First-principles data

Compound	Symmetry	Theory	Result
SrGeO3	#14	DFT-r2SCAN	Ge quadrupolar coupling magnitude 39.8 MHz; highest NQR transition frequency for Ge 6.45 MHz
PdTiTe2 (palladium titanium telluride)	#14	r2SCAN+rVV10	tellurium 5p occupation number per atom 4.3; occupied Te 5p band center relative to the Fermi level -3.03 eV